First-principles data

We ran r²SCAN on Mg3Zn4Ga2 (C2/m) and found that its second-order elastic constant C46 is -11.9 GPa.
When IrAsS4 (C2/m) is calculated with r2SCAN+rVV10, the second-order elastic constant C44 is 75.9 GPa, the second-order elastic constant C55 is 46.1 GPa, the second-order elastic constant C66 is 26.7 GPa, the second-order elastic constant C15 is -22.9 GPa, the second-order elastic constant C25 is -8.2 GPa and the second-order elastic constant C35 is -60.0 GPa.
We ran r²SCAN on Al3RhS6 (R-3) and found that its second-order elastic constant C11 is 178 GPa, its second-order elastic constant C12 is 50.3 GPa, its second-order elastic constant C13 is 50.7 GPa, its second-order elastic constant C33 is 134 GPa, its second-order elastic constant C44 is 51.2 GPa and its second-order elastic constant C14 is -0.1 GPa.
We ran r²SCAN on Mg3Pt2Cu (Cmmm) and found that its second-order elastic constant C11 is 172 GPa, its second-order elastic constant C12 is 53.0 GPa, its second-order elastic constant C13 is 110 GPa, its second-order elastic constant C22 is 168 GPa, its second-order elastic constant C23 is 109 GPa and its second-order elastic constant C33 is 121 GPa.